1. GaV4S8 (F-43m): r2SCAN plasma energy 1.00 eV, Fermi velocity v$_F$ (rms) 1.72 ×10⁵ m/s, electrical resistivity times electron MFP 89.8 ×10⁻¹⁶ Ω m², current spin polarisation P -100 %
2. PtAsS4 (C2/m): r²SCAN+rVV10 plasma energy 1.93 eV, Fermi velocity v$_F$ (rms) 2.28 ×10⁵ m/s, electrical resistivity times electron MFP 31.9 ×10⁻¹⁶ Ω m², ħω_p,min 0.94 eV, highest plasma frequency ω$_p$ in any direction 2.98 eV, ρλ product along the best axis 14.0 ×10⁻¹⁶ Ω m²
3. ScNiPdAl (F-43m): r2SCAN plasma energy 5.68 eV, Fermi velocity v$_F$ (rms) 6.02 ×10⁵ m/s, electrical resistivity times electron MFP 9.34 ×10⁻¹⁶ Ω m²
4. Ge2 Ir3 (Cmcm, orthorhombic): r2SCAN plasma energy 3.64 eV, Fermi velocity v$_F$ (rms) 5.04 ×10⁵ m/s, electrical resistivity times electron MFP 21.0 ×10⁻¹⁶ Ω m², ħω_p,min 2.06 eV, highest plasma frequency ω$_p$ in any direction 5.47 eV, ρλ product along the best axis 10.1 ×10⁻¹⁶ Ω m²
5. Al8 Au3 Ca3 (C2/m, monoclinic): r2SCAN plasma energy 3.99 eV, Fermi velocity v$_F$ (rms) 6.37 ×10⁵ m/s, electrical resistivity times electron MFP 20.7 ×10⁻¹⁶ Ω m², ħω_p,min 3.29 eV, highest plasma frequency ω$_p$ in any direction 4.94 eV, ρλ product along the best axis 13.6 ×10⁻¹⁶ Ω m²
6. La2InGa4Al3 (P-4m2): r2SCAN plasma energy 4.06 eV, Fermi velocity v$_F$ (rms) 6.05 ×10⁵ m/s, electrical resistivity times electron MFP 20.2 ×10⁻¹⁶ Ω m², ħω_p,min 2.83 eV, highest plasma frequency ω$_p$ in any direction 4.56 eV, ρλ product along the best axis 16.7 ×10⁻¹⁶ Ω m²
7. Au4 Sc3 Zn2 (C2/m, monoclinic): r2SCAN plasma energy 3.39 eV, Fermi velocity v$_F$ (rms) 3.87 ×10⁵ m/s, electrical resistivity times electron MFP 17.9 ×10⁻¹⁶ Ω m², ħω_p,min 3.17 eV, highest plasma frequency ω$_p$ in any direction 3.77 eV, ρλ product along the best axis 15.1 ×10⁻¹⁶ Ω m²
8. Cr1 Ir2 Mo1 (P4/mmm, tetragonal): r2SCAN plasma energy 5.58 eV, Fermi velocity v$_F$ (rms) 4.93 ×10⁵ m/s, electrical resistivity times electron MFP 8.49 ×10⁻¹⁶ Ω m², ħω_p,min 4.55 eV, highest plasma frequency ω$_p$ in any direction 6.03 eV, ρλ product along the best axis 7.53 ×10⁻¹⁶ Ω m²
9. Au4 Sn1 Sr2 Zn3 (P-4m2, tetragonal): r2SCAN plasma energy 4.49 eV, Fermi velocity v$_F$ (rms) 6.84 ×10⁵ m/s, electrical resistivity times electron MFP 17.8 ×10⁻¹⁶ Ω m², ħω_p,min 3.32 eV, highest plasma frequency ω$_p$ in any direction 4.97 eV, ρλ product along the best axis 14.3 ×10⁻¹⁶ Ω m²
10. Al8 Ga2 Pd3 (Cmmm, orthorhombic): r2SCAN plasma energy 4.11 eV, Fermi velocity v$_F$ (rms) 7.68 ×10⁵ m/s, electrical resistivity times electron MFP 23.5 ×10⁻¹⁶ Ω m², ħω_p,min 3.65 eV, highest plasma frequency ω$_p$ in any direction 4.56 eV, ρλ product along the best axis 19.8 ×10⁻¹⁶ Ω m²
11. S2 Sc4 Si1 (Cmcm, orthorhombic): r2SCAN plasma energy 2.38 eV, Fermi velocity v$_F$ (rms) 2.53 ×10⁵ m/s, electrical resistivity times electron MFP 23.6 ×10⁻¹⁶ Ω m², ħω_p,min 1.95 eV, highest plasma frequency ω$_p$ in any direction 2.71 eV, ρλ product along the best axis 18.6 ×10⁻¹⁶ Ω m²
12. Cu2 La6 Zn1 (Immm, orthorhombic): r2SCAN plasma energy 1.97 eV, Fermi velocity v$_F$ (rms) 2.00 ×10⁵ m/s, electrical resistivity times electron MFP 27.5 ×10⁻¹⁶ Ω m², ħω_p,min 1.78 eV, highest plasma frequency ω$_p$ in any direction 2.12 eV, ρλ product along the best axis 23.8 ×10⁻¹⁶ Ω m²